[r²SCAN and r²SCAN+rVV10] wurtzite MgSe: largest Pockels coefficient = 1.02 pm/V, largest n3r = 9.11 pm/V, largest n3r over the permittivity along the field = 1.30 pm/V
[r²SCAN and r²SCAN+rVV10] Ag₂MgSiTe₄ (space group I4̄2m, #121): largest Pockels coefficient = 5.77 pm/V, largest n3r = 130 pm/V, largest n3r over the permittivity along the field = 13.2 pm/V
[r²SCAN] ordered RuSb₀.₅As₁.₅ (space group Pm, #6): largest Pockels coefficient = 1.35 pm/V, largest n3r = 127 pm/V, largest n3r over the permittivity along the field = 4.05 pm/V
[r²SCAN] AgGaSeS (space group Cc): largest Pockels coefficient = 4.42 pm/V, largest n3r = 83.6 pm/V, largest n3r over the permittivity along the field = 8.37 pm/V
[r²SCAN] Ca₂MgWN₄ (space group Pmn2₁, #31): largest Pockels coefficient = 1.20 pm/V, largest n3r = 12.3 pm/V, largest n3r over the permittivity along the field = 1.15 pm/V
[r²SCAN] La₂Bi₄O₉ (space group C2, #5): largest Pockels coefficient = 8.14 pm/V, largest n3r = 107 pm/V, largest n3r over the permittivity along the field = 3.46 pm/V